Simulation summary

Crystal  Space group  System  Method  Result
Hf4As3P  P-3m1  -  DFT (r2SCAN)  DOS at the Fermi level 0.26 per eV per atom
MgSc8  Fmmm  -  DFT (r2SCAN)  Sc–Sc nearest-neighbor distance 3.19 Å; shortest Sc–Mg bond length 3.25 Å
TaMo5  Cmmm  -  DFT (r2SCAN)  volume-normalized absorption cross section of a small nanosphere in water (400–700 nm) 9.8 μm²/μm³; volume-normalized absorption cross section of a small nanosphere in water (700–1350 nm) 4.1 μm²/μm³
pyrite-type GeN2  Pa-3  nitrogen vacancy (V_{N})  r²SCAN with HSE06 band edges  zero-phonon line (ZPL) for hole capture at q = -2 2.93 eV; Franck–Condon relaxation energy on hole trapping by the -2 charge state 0.45 eV; average phonon energy for hole capture in charge state -2 67 meV; lower bound on the electron–phonon coupling strength (Huang–Rhys S) for hole capture at defect charge -2 6.6; classical activation barrier to radiationless hole capture at a centre of charge -2 3.45 eV; emission peak energy for radiative hole capture in charge state -2 2.48 eV
Ti3CAsN  P-3m1  -  DFT (r2SCAN)  spectral extent of optical hyperbolicity 0.00 eV; mean interband ε″ (800–2500 nm) 52
columbite-type SnO2  -  strained +3.6% in shear between [010] and [100]  DFT (r2SCAN)  E_strain 6.072 meV per atom; shearing stress 4.547 GPa
ZnMg3Si2S8  R-3m  -  hybrid DFT (HSE06)  calculated E_gap 1.9 eV
interface of In0.6875Al0.3125As0.6875Sb0.3125 with In0.8125Al0.1875As0.8125Sb0.1875, strained to InAs (001)  -  -  HSE06 + SOC  CBM of In0.8125Al0.1875As0.8125Sb0.1875 relative to In0.6875Al0.3125As0.6875Sb0.3125 -0.234 eV; VBM of In0.6875Al0.3125As0.6875Sb0.3125 relative to In0.8125Al0.1875As0.8125Sb0.1875 0.074 eV; calculated band gap of In0.6875Al0.3125As0.6875Sb0.3125 0.635 eV; calculated band gap of In0.8125Al0.1875As0.8125Sb0.1875 0.475 eV